Simulation summary

We ran r2SCAN+U on BaNi$_{3}$FeO$_{8}$ (C2/m, #12) and found that its E$_{hull}$ is 59 meV atom⁻¹ and its mass per unit volume is 4.58 g/cm3.